Calculated properties

Within HSE06, WMnRuAl in F4̄3m, cubic is found to have a lowest optical phonon frequency at Γ (imaginary shown as negative) of 164.7 1/cm.

ordered InP₀.₇₅As₀.₂₅ in P3m1, trigonal (+1.6% [0001] uniaxial strain) was studied in r2SCAN, where its lowest optical phonon frequency at Γ (imaginary shown as negative) equals 41.12 1/cm.

L12 TiPd₃ (ε_biax = -2% in the (001) plane) was studied in SevenNet-l3i5 (machine-learned potential), where its lowest optical phonon frequency at Γ (imaginary shown as negative) equals 61.92 1/cm.

TlCdRhF₆ in P312, trigonal was studied in r2SCAN, where its lowest optical phonon frequency at Γ (imaginary shown as negative) equals 46.73 1/cm.

Within SevenNet-0 (machine-learned potential), Sr2LaTaO6 in C2/m is found to have a lowest optical phonon frequency at Γ (imaginary shown as negative) of 52.88 1/cm.

Within PET-OMat-S (machine-learned potential), Zn5S3SeTe in R3m is found to have a lowest optical phonon frequency at Γ (imaginary shown as negative) of 35.00 1/cm, a directionally averaged lattice thermal conductivity κL at 300 K of 6.838 W m-1 K-1, a phonon thermal conductivity κph in the plane normal to c at 300 K of 7.950 W m-1 K-1, a c-axis component of the lattice thermal conductivity tensor at 300 K of 4.614 W m-1 K-1 and an isotropic average of the lattice thermal conductivity tensor at 300 K in the absence of isotopic disorder of 7.032 W m-1 K-1.

WRuN2 in P3m1 was studied in PET-MAD-S 1.6 (machine-learned potential) (remark: doubtful: it relaxed to a cell whose proportions differ from the given one's by over 8%), where its lowest optical phonon frequency at Γ (imaginary shown as negative) equals 113.2 1/cm.

RbCuC₂ in P4/mmm, tetragonal was studied in HISS+SOC, where its lowest optical phonon frequency at Γ (imaginary shown as negative) equals 45.86 1/cm.

Within r2SCAN, MgV2O6 in C2/m is found to have a lowest optical phonon frequency at Γ (imaginary shown as negative) of 106.7 1/cm.

Within PBEsol, Sr₂C₃ in Pnnm, orthorhombic is found to have a lowest optical phonon frequency at Γ (imaginary shown as negative) of 37.21 1/cm, a direction-averaged optical dielectric constant of 6.299 and a n∞ (orientational average) of 2.510.

BeHg₄STe₄ in Imm2, orthorhombic was studied in PBEsol, where its lowest optical phonon frequency at Γ (imaginary shown as negative) equals -152.5 1/cm.

PbHgSn₂Se₄ in C2/m, monoclinic was studied in PBEsol, where its lowest optical phonon frequency at Γ (imaginary shown as negative) equals 18.00 1/cm.

Within PET-OMat-S (machine-learned potential), NaLaVO₄ in P4/nmm, tetragonal (remark: not the ground state) is found to have a lowest optical phonon frequency at Γ (imaginary shown as negative) of 61.42 1/cm.

Within HSE06, In₅Al₂P₄As₃ in R3m, rhombohedral (+2.4% biaxial strain in (0001), no Poisson relaxation) is found to have a lowest optical phonon frequency at Γ (imaginary shown as negative) of 31.89 1/cm.

AuIn₂ in Fm3̄m, cubic (-1.6% [111] uniaxial strain) was studied in PBEsol, where its lowest optical phonon frequency at Γ (imaginary shown as negative) equals 117.0 1/cm.

Within r2SCAN, ordered Hg₀.₂Zn₀.₈Se₀.₄Te₀.₆ in R3m, rhombohedral (-2.4% [112̄0] uniaxial strain) is found to have a lowest optical phonon frequency at Γ (imaginary shown as negative) of 17.75 1/cm.